r2SCAN gives Sc5SbAs4 in I4/m, #87 an interband contribution to ε2 at 3 eV of 13 and an interband contribution to ε2 at 5 eV of 7.3.